[HSE] rock-salt PbSe (space group Fm-3m): unit-cell volume = 234.8 Å³, number of formula units Z = 4, volume per atom = 29.35 Å³
[PET-OMAD-S (machine-learned potential)] Cu3SbS4 (space group P-43m): conventional cell volume (Z = 1) = 151.7 Å³, volume per atom = 18.97 Å³
[HSE06+D3] half-Heusler YNiSb: conventional cell volume (12 atoms) = 239.5 Å³, volume per atom = 19.96 Å³
[r²SCAN] tetragonal La₂MgSn (space group P4/mmm, tetragonal): cell volume (Z = 1) = 121.9 Å³
[r²SCAN] orthorhombic TiZn₅ (space group Cmmm, orthorhombic): volume of the unit cell = 173.2 Å³, number of formula units Z = 2, volume per atom = 14.43 Å³
[GGA-PBEsol] orthorhombic SrPbGe (space group Pnma, orthorhombic): volume of the conventional unit cell (12 atoms) = 343.0 Å³, volume per atom = 28.59 Å³
[r²SCAN+rVV10] trigonal TaSeS (space group P3̄m1, trigonal): unit cell volume = 124.7 Å³, number of formula units Z = 2
[LAK] hexagonal BaCaPH (space group P6₃mc, hexagonal): volume of the conventional unit cell = 220.3 Å³, number of atoms in the cell = 8, volume per atom = 27.53 Å³
[MACE-MPA-0 (machine-learned potential)] orthorhombic CsCaYTe₃ (space group Cmcm, orthorhombic): volume of the unit cell = 997.5 Å³, number of atoms in the cell = 24
[PET-OMat-S (machine-learned potential)] hexagonal sodium chloride (space group P6₃/mmc, hexagonal): unit cell volume = 111.9 Å³, number of formula units Z = 2, volume per atom = 27.97 Å³
[GGA-PBEsol] zircon-type scandium vanadate: unit cell volume = 278.4 Å³, number of formula units Z = 4, volume per atom = 11.60 Å³
[GGA-PBEsol] cubic ScNi₄Cu (space group F4̄3m, cubic): cell volume V = 290.3 Å³, number of formula units Z = 4